First-principles data

1. BeGeAs2 (I-42d), temperature: 300, mass of: Be, mass: 65.4: Boltzmann equation in the hybrid HSE06, with Be's mass set to 65.4 coherence fraction κC/κL at 300 K (HSE06 phonon BTE, one element's mass changed) 0.93 %, four-phonon scattering fraction for heat-carrying phonons at 300 K (BTE, HSE06, one element's mass changed) 6.4 %, phonon mean free path at 50% cumulative lattice thermal conductivity at 300 K (BTE, HSE06, one element's mass changed) 141.3 nm, a-axis lattice thermal conductivity at 300 K (BTE, HSE06, atomic mass of one element modified) 41.05 W/(m·K), b-axis lattice thermal conductivity κ_lat at 300 K with mass substitution on one element (HSE06, phonon BTE) 41.05 W/(m·K), c-axis κL at 300 K (HSE06, phonon BTE, one element's mass modified) 40.13 W/(m·K)